First-principles data

compound, space group, method, result
Au(SeH)Se, No. 12, r²SCAN+rVV10, cell volume 324.6 Å³; number of atoms in the cell 16; volume per atom 20.29 Å³
AcGaO, No. 11, r2SCAN, cell volume 283.8 Å³; number of atoms in the cell 12; volume per atom 23.65 Å³
TaMnPd₆, No. 123, PET-OMat-S (machine-learned potential), cell volume (Z = 1) 122.8 Å³
TiNi₂Cu, No. 59, r2SCAN, cell volume (Z = 2) 94.96 Å³; volume per atom 11.87 Å³
Ni₂Si₃, No. 194, HSE06, cell volume 127.6 Å³; number of formula units Z 2
CuBeInS3, Cc, r2SCAN, cell volume (Z = 4) 447.1 Å³
ScHfFe₄, No. 186, r2SCAN, cell volume (Z = 2) 174.6 Å³
SrPbWO₆, No. 149, PET-OMat-S (machine-learned potential), cell volume 142.9 Å³; number of atoms in the cell 9
Mg₆Si₂N, No. 225, PBEsol, cell volume (36 atoms) 602.3 Å³
GaVO₄, No. 12, r2SCAN, cell volume 271.4 Å³; number of atoms in the cell 24
Pb2ScSbO6, R3, r2SCAN, cell volume (hexagonal axes) 515.1 Å³; number of atoms in the cell 30
LiAg₄Zn₄, No. 139, r²SCAN+SOC, cell volume (Z = 2) 275.6 Å³; volume per atom 15.31 Å³